Simulation summary

Cu2HgGeSSe3 [Cm, #8] by r2SCAN => unit cell volume (Z = 2) 357.5 Å³
Ti2TaW5 [P4_2/mmc, #131] by PBEsol => cell volume V (16 atoms) 251.9 Å³
CdSnAsSb [R3m, #160] by r2SCAN => unit cell volume (hexagonal axes, Z = 3) 379.9 Å³, volume per atom 31.66 Å³
actinium mononitride [Fm-3m, #225] by r²SCAN+rVV10 => volume of the conventional unit cell (8 atoms) 167.8 Å³
Ba2YInSe5 [Cmc2_1, #36] by r²SCAN+D4 => unit cell volume (Z = 4) 1080 Å³
TiMo2Ge2 [P4/mbm, #127] by PBEsol => unit cell volume (10 atoms) 151.7 Å³
V3MoW [Cmcm, #63] by HSEsol => unit cell volume (Z = 4) 273.3 Å³, volume per atom 13.66 Å³
Nb8Tl [I4/mmm, #139] by PBEsol => volume of the conventional unit cell 325.1 Å³, number of atoms in the cell 18, volume per atom 18.06 Å³
Ca2In [P-62m] by r2SCAN => volume of the unit cell 297.0 Å³, number of formula units Z 3
potassium lutetium sulfide [R-3m, #166] by r2SCAN => unit cell volume (hexagonal axes) 296.9 Å³, number of atoms in the cell 12, volume per atom 24.74 Å³
NaAgCl2 [P3m1, #156] by PET-OMat-S (machine-learned potential) => unit-cell volume 270.9 Å³, number of atoms in the cell 12
Te2SeSO8 [Cm, #8] by r2SCAN => unit cell volume (Z = 2) 369.1 Å³
NaCrTiO4 [P2_1/m, #11] by r2SCAN => volume of the unit cell 167.4 Å³, number of formula units Z 2, volume per atom 11.96 Å³
beta-tellurium(VI) oxide by r²SCANh => unit cell volume (hexagonal axes) 272.9 Å³, number of atoms in the cell 24
TaMo3S7Se [P3m1, #156] by r²SCAN+D3(BJ) => cell volume 223.0 Å³, number of atoms in the cell 12
Y2Cu4As5 [I4/mmm, #139] by PBEsol => unit cell volume 378.7 Å³, number of atoms in the cell 22